Calculated properties

crystal; symmetry; theory; result
chalcopyrite CdSnP2; I-42d; DFT-HSE06; "unit cell volume 407.7 Å³; number of formula units Z 4"
CrZnSe2; P3m1; DFT-PBEsol; "cell volume V (4 atoms) 91.25 Å³; volume per atom 22.81 Å³"
beta-B2O3; Cmc2_1; DFT-r2SCAN; "unit cell volume 149.0 Å³; number of formula units Z 4; volume per atom 7.450 Å³"
LaRuNAs; P4/nmm; DFT-r2SCAN; unit-cell volume (Z = 2) 138.4 Å³
Hf4PdCu; P4/mmm; LAK; unit cell volume (6 atoms) 118.5 Å³
rock-salt LaTe; -; vdW-DF-cx; unit-cell volume (Z = 4) 265.5 Å³
Mg2Ge3; C2/m; rSCAN; unit cell volume (10 atoms) 191.8 Å³
KNaPH; P3m1; PET-MAD-S 1.6 (machine-learned potential); "volume of the unit cell 90.63 Å³; number of formula units Z 1; volume per atom 22.66 Å³"